With PBEsol+SOC, we obtain for Sr2CuPdCl8 [Fmmm, No. 69] (remark: not the ground state; doubtful: it includes the strain energy of another functional's geometry) a ΔE_mix vs. I4/mcm SrCuCl4 and I4/mcm SrPdCl4 of -0.121 meV per atom.